Computed values

When Ca$_2$Ga [P$\bar{6}$2m] is calculated with r²SCAN, the states at the Fermi level per eV per atom of its element (Ca 3d) is 0.43, the states at the Fermi level per eV per atom of its element (Ga 4s) is 0.012 and the states at the Fermi level per eV per atom of its element (Ga 4p) is 1.26. We ran r²SCAN on CrMnIr6 [P4/mmm] and found that its states at the Fermi level per eV per atom of its element (Cr 3d) is 0.52, its states at the Fermi level per eV per atom of its element (Mn 3d) is 0.56 and its states at the Fermi level per eV per atom of its element (Ir 5d) is 0.76.